{"formula": "ScNb8", "sg": "No. 139", "xc": "PBEsol", "unit cell volume [Å³]": 323.9, "number of formula units Z": 2, "volume per atom [Å³]": 18.00}
{"formula": "Hf2ZnN", "sg": "No. 12", "xc": "r2SCAN", "unit cell volume [Å³]": 123.0, "number of formula units Z": 2}
{"formula": "BaAgBiSe3", "sg": "No. 11", "xc": "MACE-MPA-0+D3(BJ) (machine-learned potential)", "unit cell volume [Å³]": 340.2, "number of formula units Z": 2}
{"formula": "KCaSb", "sg": "No. 129", "xc": "HSE06", "unit cell volume [Å³]": 236.2, "number of formula units Z": 2, "volume per atom [Å³]": 39.36}
{"formula": "WPt2S4Te2", "sg": "C2/m", "xc": "PBEsol", "unit cell volume (18 atoms) [Å³]": 382.2}
{"formula": "LaHoSiO4Te", "sg": "No. 57", "xc": "r2SCAN", "unit cell volume (Z = 4) [Å³]": 506.9}
{"formula": "Li4TaH9", "sg": "No. 146", "xc": "r2SCAN", "unit cell volume (hexagonal axes, 42 atoms) [Å³]": 359.1, "volume per atom [Å³]": 8.550}
{"formula": "KFe2S3", "sg": "No. 63", "xc": "r2SCAN", "unit cell volume [Å³]": 552.2, "number of formula units Z": 4}